Calculated properties

| crystal | symmetry | theory | remark | result |
|---|---|---|---|---|
| Li2ZnCl4 | Pnma | r2SCAN+rVV10 | - | unit-cell volume (28 atoms) 555.8 Å³ |
| PdP2S6 | Pmna | r2SCAN meta-GGA | - | unit-cell volume 410.4 Å³; number of formula units Z 2 |
| EuY2ReC7 | Cmcm | PBE+U | - | cell volume (44 atoms) 575.1 Å³; volume per atom 13.07 Å³ |
| SrPtTe | I41md | SCAN+rVV10 | - | cell volume 312.5 Å³; number of formula units Z 4 |
| FeCoGa | I4mm | r2SCAN meta-GGA | doubtful | cell volume V 72.93 Å³; number of atoms in the cell 6; volume per atom 12.16 Å³ |
| Ag2Sn3I8 | C2/m | r2SCAN+rVV10 | - | unit cell volume (26 atoms) 1003 Å³; volume per atom 38.56 Å³ |
| Hf3As6O19F4 | P1 | r2SCAN+rVV10 | - | unit cell volume 491.8 Å³; number of formula units Z 1; volume per atom 15.37 Å³ |
| La3NiSn2 | Pnma | r2SCAN meta-GGA | - | volume of the unit cell 718.3 Å³; number of atoms in the cell 24 |